crystal; symmetry; theory; result
thallium zinc titanium sulfide (Tl2ZnTiS4); C2/m; r²SCAN; "volume of the unit cell 348.4 Å³; number of atoms in the cell 16"
Sr3SnGeN2; P21/m; GGA-PBEsol; volume of the unit cell (Z = 2) 323.3 Å³
Co5Ga8; P4/mmm; r²SCAN; "volume of the unit cell 178.4 Å³; number of atoms in the cell 13"
calcium tin nitride (CaSnN2); Fd-3m; r²SCAN; volume of the unit cell (Z = 16) 834.6 Å³
Ti4Mn16AlGa3; P-43m; GGA-PBEsol; "volume of the unit cell 285.5 Å³; number of atoms in the cell 24; volume per atom 11.89 Å³"
Mn2Co3O8; Cmce; PBE+U; "volume of the unit cell 538.2 Å³; number of formula units Z 4"
ordered Mg0.75Hg0.25O; Cm; LDA; volume of the unit cell (32 atoms) 411.4 Å³
CuAg2SbTe4; I-42m; HSE; volume of the unit cell (16 atoms) 505.4 Å³